| Crystal | Symmetry | Method | Remark | Result |
|---|---|---|---|---|
| SrO | P63/mmc | PBEsol | - | cell volume (Z = 2) 66.10 Å³ |
| MgYPdAu | #216 | PBEsol | - | conventional cell volume 307.9 Å³; number of formula units Z 4 |
| SrLa₃Te₂ | #107 | PBE | - | unit cell volume 398.3 Å³; number of atoms in the cell 12; volume per atom 33.19 Å³ |
| calcite CaCO₃ | #167 | MACE-MPA-0 (machine-learned potential) | - | unit cell volume (hexagonal axes) 378.5 Å³; number of atoms in the cell 30 |
| zinc blende SiGe | - | PBE | - | cell volume (8 atoms) 176.8 Å³ |
| TaMo₇ | #139 | PBEsol | - | conventional cell volume 249.4 Å³; number of formula units Z 2 |
| VFeIr₆ | #123 | r2SCAN | - | unit cell volume 110.5 Å³; number of atoms in the cell 8 |
| WSi | #38 | PET-MAD-S 1.6 (machine-learned potential) | - | cell volume 59.78 Å³; number of formula units Z 2; volume per atom 14.94 Å³ |
| Hg₂CdTe₃ | #139 | SevenNet-0 (machine-learned potential) | - | unit cell volume (Z = 2) 350.7 Å³ |
| KLuZnS₃ | #63 | r2SCAN | - | volume of the conventional unit cell 572.6 Å³; number of atoms in the cell 24 |
| HfZr2TiS6O2 | C2 | WC | - | unit cell volume 510.7 Å³; number of formula units Z 2 |
| Ca7PbO4Po4 | I-42m | PET-MAD-S 1.6 (machine-learned potential) | - | volume of the conventional unit cell 781.3 Å³; number of formula units Z 2 |
| Co₂Ni₈Ge | #12 | r2SCAN | - | conventional cell volume 236.9 Å³; number of formula units Z 2 |
| NaLiO | Cmmm | MACE-MPA-0+D3(BJ) (machine-learned potential) | - | volume of the unit cell (Z = 4) 148.5 Å³; volume per atom 12.37 Å³ |
| Sn₃Ge₄C | #156 | r2SCAN | - | cell volume V (8 atoms) 192.1 Å³ |
| Mn2NiAuSb2 | P3m1 | r2SCAN | - | cell volume V 115.7 Å³; number of atoms in the cell 6; volume per atom 19.29 Å³ |
| BeCd3Se4 | P-43m | Hartree-Fock+SOC | - | unit cell volume 219.6 Å³; number of formula units Z 1; volume per atom 27.45 Å³ |
| AgAl₄ | #166 | EAM (force field) | - | volume of the unit cell (hexagonal axes) 249.5 Å³; number of atoms in the cell 15; volume per atom 16.63 Å³ |
| BiHfSbO₆ | #149 | r2SCANh | - | volume of the conventional unit cell 123.7 Å³; number of atoms in the cell 9 |
| HgO | #186 | SCAN+rVV10 | doubtful: this method may have relaxed the cell to another structure than the given one | unit-cell volume 67.19 Å³; number of formula units Z 2 |
| K₂YbMgBi₂ | #115 | r2SCAN+rVV10 | - | unit cell volume (Z = 1) 215.5 Å³ |
| BaCaZn₂ | #26 | r2SCAN | - | conventional cell volume 257.4 Å³; number of atoms in the cell 8 |
| CuVO(SeO₃)₂ | #14 | r2SCAN+U+rVV10 | - | unit cell volume 573.8 Å³; number of formula units Z 4 |
| NaCl-type ScP | - | r2SCAN+rVV10 | - | volume of the conventional unit cell 149.6 Å³; number of formula units Z 4; volume per atom 18.70 Å³ |
| Ca₂IrBiO₆ | #148 | r2SCAN | - | cell volume V (hexagonal axes, Z = 3) 402.5 Å³; volume per atom 13.42 Å³ |
| β-LaSc3B4O12 | R32 | SevenNet-0 (machine-learned potential) | - | cell volume V (hexagonal axes) 684.2 Å³; number of formula units Z 3 |
| LuSiNS₂ | #4 | HSE06 | - | cell volume V 352.8 Å³; number of formula units Z 4 |
| MgTe₂ | #61 | HSEsol | - | unit cell volume 695.0 Å³; number of formula units Z 8; volume per atom 28.96 Å³ |
| TiAl | #156 | MEAM (force field) | - | conventional cell volume (10 atoms) 170.4 Å³ |
| Bi2Sb2Se3Te3 | Cm | PBE+D3(BJ) | - | volume of the unit cell 595.2 Å³; number of formula units Z 2; volume per atom 29.76 Å³ |
| L12 NbRh₃ | - | optB86b-vdW | - | unit-cell volume 57.92 Å³; number of formula units Z 1 |
| Ga₂Al₄NAs₅ | #156 | PET-MAD-S 1.6 (machine-learned potential) | - | volume of the conventional unit cell 249.8 Å³; number of atoms in the cell 12 |